Calculated properties

LiPd$_2$Pb (space group Fm-3m) | PBEsol | unit cell volume (Z = 4) 259.9 Å³
MgYIr$_2$Ga$_2$ (space group P-3m1) | HSE06 | volume of the conventional unit cell 105.2 Å³ | number of formula units Z 1